1. cubic NaPt3O4 (#223): HSE06 density of states within about 0.4 eV of the Fermi level 0.114 states/eV per atom
2. orthorhombic hafnium trisulfide (#63), hafnium vacancy (V_Hf): r2SCAN+rVV10 with HSE06 band edges (remark: further charges may be stable) zero phonon line (hole capture at charge 0) 1.05 eV, relaxation energy (hole capture at charge 0) 0.60 eV, mean phonon energy (hole capture at charge 0) 7 meV, lower bound on the Huang Rhys factor (hole capture at charge 0) 81.2, classical barrier to nonradiative capture (hole capture at charge 0) 0.09 eV, emission peak if radiative (hole capture at charge 0) 0.45 eV